{"formula": "BiI3O9", "sg": "R-3", "xc": "r²SCAN, of the electrons alone, at long wavelengths", "double refraction": 0.204, "refr. index": 2.083}